Simulation summary

KRbMnF5 [Pmmm]
functional: DFT (PBEsol)
remark: another spin order may be lower
magnetic moment: 4.0 μB/formula unit

orthorhombic W2TcCo2Si [Cmcm, no. 63]
functional: DFT (r2SCAN)
magnetic moment: 0.00 μB/formula unit

monoclinic lithium tetrafluoroborate (LiBF4) [Cc, no. 9]
functional: r²SCAN+rVV10
magnetic moment: 0.00 μB/formula unit

hexagonal Zr5PdBi3 [P63/mcm, no. 193]
functional: DFT (r2SCAN)
magnetic moment: 0.00 μB/formula unit

tetragonal LaSbOSe2 [P4/nmm, no. 129]
functional: optB86b-vdW
magnetic moment: 0.00 μB/formula unit

Rh2MoO6 [P42/mnm]
functional: DFT (r2SCAN)
magnetic moment: 0.00 μB/formula unit

trigonal BiTe2 [P-3m1, no. 164]
functional: r²SCAN+rVV10
magnetic moment: 0.00 μB/formula unit

monoclinic Cs5RbPtTe2 [Pm, no. 6]
functional: r²SCAN+rVV10
magnetic moment: 0.00 μB/formula unit